Compound	Space group	Method	Result
Er4SiTe3	Cmmm	r²SCAN+rVV10	volume of the conventional unit cell 435.0 Å³; number of atoms in the cell 16; volume per atom 27.19 Å³
stannite Ag2ZnSiSe4	-	SevenNet-l3i5 (machine-learned potential)	volume of the conventional unit cell 400.3 Å³; number of formula units Z 2; volume per atom 25.02 Å³